GeSeF in C2/m by r2SCAN+rVV10 → mean Ge Bader volume 15.8 Å³, mean Se Bader volume 34.1 Å³, mean F Bader volume 18.1 Å³
Sc5P4O in I4 by DFT-r2SCAN → mean Sc Bader volume 10.5 Å³, mean P Bader volume 26.6 Å³, mean O Bader volume 16.1 Å³
CuC2N3 in Cmcm by r2SCAN+rVV10 → mean Cu Bader volume 16.1 Å³, mean C Bader volume 6.1 Å³, mean N Bader volume 16.0 Å³
ZrAgKTeSe2 in P21/m by r2SCAN+rVV10 → mean K Bader volume 20.8 Å³, mean Ag Bader volume 20.2 Å³, mean Zr Bader volume 13.9 Å³, mean Te Bader volume 39.8 Å³, mean Se Bader volume 33.2 Å³
K2P in R-3m by r2SCAN+rVV10 → mean K Bader volume 23.3 Å³, mean P Bader volume 44.6 Å³
Pt2Ga2O7 in Fd-3m by DFT-r2SCAN → mean Pt Bader volume 12.6 Å³, mean Ga Bader volume 8.1 Å³, mean O Bader volume 10.2 Å³
Nb4C3P in P63/mmc by DFT-r2SCAN → mean Nb Bader volume 11.5 Å³, mean C Bader volume 11.8 Å³, mean P Bader volume 18.0 Å³
Y2MgRh5B2 in P4/mbm by DFT-r2SCAN → mean Y Bader volume 13.2 Å³, mean Mg Bader volume 5.5 Å³, mean Rh Bader volume 19.5 Å³, mean B Bader volume 7.9 Å³
CuBiCsCl5 in C2/c by r2SCAN+rVV10 → mean Cs Bader volume 38.3 Å³, mean Bi Bader volume 20.9 Å³, mean Cu Bader volume 15.2 Å³, mean Cl Bader volume 33.3 Å³
Ca2AgGaN in P21/m by DFT-r2SCAN → mean Ca Bader volume 14.6 Å³, mean Ag Bader volume 32.9 Å³, mean Ga Bader volume 18.2 Å³, mean N Bader volume 18.1 Å³
CaY2MgO in P4/mmm by DFT-r2SCAN → mean Ca Bader volume 15.4 Å³, mean Y Bader volume 25.1 Å³, mean Mg Bader volume 35.5 Å³, mean O Bader volume 14.8 Å³
ScAgKCl5 in C2/c by r2SCAN+rVV10 → mean K Bader volume 21.9 Å³, mean Ag Bader volume 23.5 Å³, mean Sc Bader volume 9.7 Å³, mean Cl Bader volume 31.2 Å³
Ru2NbTaLa in I-4m2 by DFT-r2SCAN → mean La Bader volume 22.2 Å³, mean Ta Bader volume 17.1 Å³, mean Nb Bader volume 16.1 Å³, mean Ru Bader volume 24.5 Å³
ZnAgCu in C2/m by DFT-r2SCAN → mean Cu Bader volume 12.9 Å³, mean Ag Bader volume 16.8 Å³, mean Zn Bader volume 12.8 Å³
V2Te2O7F2 in P-1 by r2SCAN+U+rVV10 → mean V Bader volume 7.3 Å³, mean Te Bader volume 16.0 Å³, mean O Bader volume 13.5 Å³, mean F Bader volume 12.0 Å³
Fe3Cr2Si3O12 in Cc by r2SCAN+U → mean Fe Bader volume 9.8 Å³, mean Cr Bader volume 7.4 Å³, mean Si Bader volume 2.8 Å³, mean O Bader volume 12.3 Å³